Simulation summary

* Pt3Pd2 in I4/mmm: PET-OMat-S (machine-learned potential) enthalpy of formation -0.04 eV per atom
* Y2Mn2B2C in C2/m, (20-1) surface, terminated by half a layer of C, with Y beneath: r2SCAN specific surface energy 2.22 J/m²
* ScH2Br3 in P63/mmc: r2SCAN+rVV10 shifted to the HSE06 gap refractive index n (λ → ∞) 1.82, high-frequency dielectric constant ε∞ 3.31, RI at 589 nm 1.88, long-wavelength refractive-index anisotropy 0.116, optical birefringence at 589 nm 0.137, Vd 17
* TiNb2C2 in C2/c: r2SCAN with the coupling to phonons electronic specific heat coefficient γ calculated with r2SCAN 13.41 mJ/(mol K²)
* Rb2Mg2Te3 in C2/c: r2SCAN+rVV10 lattice thermal conductivity along the most conductive direction at 300 K (BTE, r2SCAN) 0.64 W/(m K)
* Si2H2Cl4 in P21/c: LDA average volume per atom 19.6 Å^3/atom
* Cu5Au6Ge in Cmmm: r2SCAN dNN(Cu–Au) 2.67 Å, dNN(Au–Ge) 2.74 Å
* Sr2RhO4 in I4/mmm: r2SCAN main component Vzz of the EFG tensor at Sr -2.80 ×10²¹ V/m², strontium electric field gradient (EFG) asymmetry parameter 0.00, size of the Sr NMR quadrupolar coupling CQ 20.7 MHz, frequency of the uppermost Sr NQR line 3.44 MHz, main component Vzz of the EFG tensor at Rh -5.97 ×10²¹ V/m², rhodium electric field gradient (EFG) asymmetry parameter 0.00
* SnTe in F-43m, non-spin-polarized: HSEsol calculated lowest direct bandgap 1.05 eV, theoretical density 4.58 g/cm3; vs measured: SnTe (Fm-3m): band gap 0.3 eV (0 K); SnTe (NaCl type, Fm-3m): density 6.43 g/cm³
* Sr2Rh3PtGa4 in P-4m2: r2SCAN real part ε1 of the complex permittivity for 633 nm light -8.2, imaginary dielectric function ε2(633 nm) 17
* AgMgGe2O6 in C2/c: r2SCAN shifted to the HSE06 gap calculated optical absorption onset relative to Eg 0.02 eV, α at 589 nm (direct transitions only) 7.6 per μm, ideal solar cell efficiency for a 0.5 μm thick absorber with direct absorption only 18.8 %
* Ba4ZnIr3O12 in R-3m: HSE06 calculated band gap Eg 0.55 eV